crystal	space group	theory	result
Mo4 Si3 W1	I4/mcm, tetragonal	DFT (r2SCAN)	cell volume (Z = 4) 457.6 Å³; volume per atom 14.30 Å³
Ba2HfSnO6	Fm-3m	hybrid DFT (HSE06)	cell volume V 570.0 Å³; number of atoms in the cell 40; volume per atom 14.25 Å³